Computed values

EuSeO3 (Pnma); r²SCAN; calculated Eg^dir: 0.21 eV
ordered PbSe0.5S0.5 (P4/mmm); GGA-PBEsol; Voigt–Reuss–Hill shear modulus: 30.64 GPa; VRH-averaged elastic modulus E: 77.84 GPa; highest Γ-point phonon frequency of the simulation cell: 104.5 cm⁻¹; E_mix (ref. PbSe and PbS, both Fm-3m): 13.16 meV/atom; isotropic Poisson ratio (VRH): 0.270; vL (polycrystal): 3.481 km s⁻¹
CsK2VF6 (P21/c); r²SCAN+U; average QTAIM charge of Cs: 0.93 e; average QTAIM charge of K: 0.90 e; average QTAIM charge of V: 2.12 e; average QTAIM charge of F: -0.81 e
MnPt3Se8 (R-3m); r²SCAN+rVV10; B/G: 1.95; longitudinal sound velocity vL: 2.92 km s⁻¹; S-wave velocity VS: 1.61 km s⁻¹; average speed of sound: 1.80 km s⁻¹; Debye temperature TD: 189 K; κ_min: 0.43 W m⁻¹ K⁻¹
Mg2ZrZn3 (P4/mmm); r²SCAN; elastic stiffness constant C11: 106 GPa; elastic stiffness constant C12: 64.1 GPa; elastic stiffness constant C13: 52.9 GPa; elastic stiffness constant C33: 103 GPa; elastic stiffness constant C44: 74.8 GPa; elastic stiffness constant C66: 57.4 GPa
Y2In2BN5 (R-3m); r²SCAN; volume per atom: 12.0 A^3/atom
MoCr (Pm-3m); r²SCAN; compression modulus: 225 GPa
TlYCrCl6 (C2); r²SCAN+U+rVV10; DOS effective mass md* of the conduction band: 9.9 m_e; CB effective density of states at 300 K: 7.9e+20 cm⁻³; separation between the lowest conduction band and the next one of the same spin: 1.49 eV; exchange splitting between the conduction band minima of the two spin channels: 1.35 eV; effective mass (holes): 12 m_e; valence-band density-of-states effective mass: 8.2 m_e
Mg2NF(101) [I41/amd]/CaP(10-10) [P-62m] heterojunction; r²SCAN+rVV10 with HSE06 band edges; VBM of Mg2NF relative to CaP: -1.48 eV; CBM of Mg2NF relative to CaP: 1.16 eV
amorphous Al61Mg17Ge14Si8 oxide; r²SCAN+rVV10 (remark: a learned potential made the glass; this method failed its lab check; its conductivities tend to be low); Allen–Feldman (AF) thermal conductivity at T = 300 K: 1.25 W m⁻¹ K⁻¹; thermal diffusivity (300 K): 0.520 mm²/s
orthorhombic aluminum molybdate; r²SCAN + spin-orbit coupling; spin splitting of the valence band: 0.00 meV; k-linear spin-splitting coefficient of the valence band: 0.00 eV Å; CB spin splitting: 0.00 meV; conduction-band spin-splitting coefficient α: 0.00 eV Å
VMnPtGa (F-43m); r²SCAN; distance between the nearest manganese and platinum atoms: 2.65 Å; distance between the nearest vanadium and gallium atoms: 2.65 Å; distance between the nearest vanadium and manganese atoms: 2.65 Å
Mn4Si3 (I-43d); r²SCAN; E_form: -0.16 eV atom⁻¹
cadmium germanium nitride (I-42d); r²SCAN (remark: signs depend on the cell's orientation); electronic contribution to the electro-optic coefficient r41: -0.21 pm/V; electronic contribution to the electro-optic coefficient r63: -0.20 pm/V
Cs2CdU3O12 (R-3m); r²SCAN; net magnetization: 0.064 T; spin polarization P at the Fermi energy: -61 %
TaMn (Pm-3m), (100) surface, no spin; GGA-PBEsol; surface energy: 3.94 J m⁻²